Computed values

Crystal & Space group & Method & Remark & Result \\
\hline
CaSb$_2$O$_6$ & P4/mmm & r2SCAN meta-GGA & - & conventional cell volume (9 atoms) 118.1 Å³; volume per atom 13.12 Å³ \\
Y2Cu3Zn & R-3m & N12 & - & volume of the unit cell (hexagonal axes) 312.3 Å³; number of formula units Z 3; volume per atom 17.35 Å³ \\
GdBC & Cmmm & r2SCAN meta-GGA & - & cell volume 227.6 Å³; number of atoms in the cell 12 \\
Ni$_4$Ir$_3$ & I4/mmm & r2SCAN meta-GGA & - & unit cell volume 172.9 Å³; number of atoms in the cell 14 \\
cubic ZnS & - & CHGNet 0.3.0 (machine-learned potential) & - & conventional cell volume (Z = 4) 161.7 Å³ \\
CaAu$_2$GaAl & I-4m2 & PBEsol+D3(BJ) & - & conventional cell volume 193.4 Å³; number of formula units Z 2; volume per atom 19.34 Å³ \\
Pb$_3$Se$_2$Te & C2/c & DFT-LDA & - & volume of the unit cell (24 atoms) 711.6 Å³ \\
UNiSb$_2$ & P4/nmm & DFT-LDA & not the ground state & unit cell volume (Z = 2) 160.8 Å³ \\
CaSe$_2$ & Pna2$_1$ & OFR2 & - & unit cell volume (12 atoms) 303.9 Å³; volume per atom 25.33 Å³ \\
CdGeAs$_2$ & Aem2 & DFT (PBEsol) & - & unit cell volume 804.8 Å³; number of formula units Z 8 \\
RhPb$_2$ & I4/mcm & DFT (PBEsol) & - & unit cell volume (Z = 4) 259.2 Å³; volume per atom 21.60 Å³ \\
HfTiSiGe & P2$_1$/m & optB88-vdW & - & volume of the conventional unit cell 135.2 Å³; number of formula units Z 2 \\
SiSn & P-6m2 & DFT (PBE) & - & unit-cell volume 111.5 Å³; number of formula units Z 2; volume per atom 27.87 Å³ \\
LaGaTeSe & Pm & DFT (PBEsol) & - & cell volume V 209.3 Å³; number of atoms in the cell 8; volume per atom 26.16 Å³ \\
Pt$_2$Au & Fd-3m & DFT-LDA & - & unit-cell volume 394.0 Å³; number of formula units Z 8 \\
CsRb$_3$Te$_2$ & P-4m2 & r²SCAN-L & - & conventional cell volume 318.3 Å³; number of atoms in the cell 6 \\